Computed values

Within DFT (LDA), L12 Ni$_{3}$Sn is found to have a volume of the unit cell of 48.21 Å³ and a number of atoms in the cell of 4.